Calculated properties

Sn4SbTe2S (P2/m) was studied in r2SCAN+rVV10, where its band centre from the Fermi level (filled shells, S 3p) equals -3.40 eV.
Within r2SCAN+rVV10, Y6Sb3As2Te (C2/m, #12) is found to have a band centre from the Fermi level (filled shells, Te 5p) of -4.24 eV.